Calculated properties

Task: estimate the r2SCAN meta-GGA result for ErSnGe (Cmcm, No. 63).
Answer: elastic constant (C44) 44.2 GPa, elastic constant (C55) 76.6 GPa and elastic constant (C66) 50.2 GPa

Q: What does r2SCAN meta-GGA give for Ti2MnIr (P4/mmm)?
A: The reflectance (450 nm) is 62 %, the reflectance (550 nm) is 62 %, the reflectance (633 nm) is 62 % and the reflectance (650 nm) is 61 %.

Q: What does HSE06 + SOC give for the junction between Al0.1875Ga0.8125As0.6875Sb0.3125 and Al0.125Ga0.875As0.5Sb0.5, pseudomorphic on InP(001)?
A: The hole barrier from the first layer into the second is -0.0810 eV and the theoretical first layer's gap is 0.905 eV.

Task: estimate the the RPA on formation and cohesion (on r2SCAN's orbitals) result for Sr3ZnSb2O9 (P-3m1, No. 164).
Answer: cohesive energy by the RPA 4.58 eV per atom and formation energy by the RPA -2.36 eV per atom

Task: estimate the r2SCAN meta-GGA result for Y12Co6Zn (Im-3, No. 204).
Answer: log moment slope with log volume 3.68 and hydrostatic bulk modulus 47.8 GPa

Task: estimate the r2SCAN+U shifted to the HSE06 gap result for CaFeV(P2O7)2 (P1).
Answer: theoretical onset above band gap 0.03 eV, onset of direct absorption at 10 per μm 4.50 eV, direct absorption at 589 nm 0.00 per μm and efficiency of an ideal solar cell 0.5 μm thick by direct absorption 7.4 %

Task: estimate the r2SCAN meta-GGA result for Cu12Sb3AsS16 (Amm2, No. 38).
Answer: band centre from the Fermi level (filled shells, As 4s) -13.04 eV, electrons per atom (filled shells, As 4p) 2.7, electrons per atom (filled shells, S 3p) 4.8 and band centre from the Fermi level (filled shells, S 3p) -4.44 eV

Task: estimate the r2SCAN meta-GGA result for CaZr4Zn5 (P4/mmm, No. 123).
Answer: elastic constant (C11) 126 GPa, elastic constant (C12) 74.1 GPa, elastic constant (C13) 70.6 GPa, elastic constant (C33) 134 GPa, elastic constant (C44) 59.9 GPa and elastic constant (C66) 72.8 GPa

Q: What does r2SCAN + SOC give for Cd2TeSe (R3m)?
A: The valence spin splitting is 0.00 meV, the conduction spin splitting is 0.00 meV and the conduction spin splitting coefficient α is 0.29 eV Å.

Task: estimate the optB88-vdW result for Hf2ZrLiN (P4/mmm, No. 123).
Answer: density of states within about 0.2 eV of the Fermi level 0.564 states/eV per atom

Q: What does r2SCAN + SOC give for hole-type charge carriers in rhombohedral SmOF?
A: The highest power factor over relaxation time (300 K) is 18 ×10¹⁰ W/(m K² s), the highest power factor over relaxation time (600 K) is 31 ×10¹⁰ W/(m K² s) and the highest power factor over relaxation time (900 K) is 36 ×10¹⁰ W/(m K² s).

Task: estimate the r2SCAN meta-GGA result for Zr3Nb4N8 (Cm).
Answer: density 7.11 g/cm³ and cohesive energy 6.93 eV/atom